Simulation summary

BaWF₆ in C2/m, no. 12
functional: r²SCAN+U
effective density of valence states at 300 K: 4e+20 per cm³
distance to the next valence band of its spin: 0.09 eV